Q: What does r2SCAN+U fit to orders, mean field give for tetragonal RbMnF₄ (P4/mbm) (transition: Curie)?
A: The TC^MFA (total-energy mapping) is 231 K.

Task: estimate the r2SCAN fit to orders, mean field result for monoclinic NaCuFe₂S₄ (Pc) (transition: Curie).
Answer: TC^MFA (total-energy mapping) 1792 K

Q: What does r2SCAN+rVV10 fit to orders, mean field give for tetragonal CrTeI (I4₁md) (transition: Curie)?
A: The TC^MFA (total-energy mapping) is 523 K.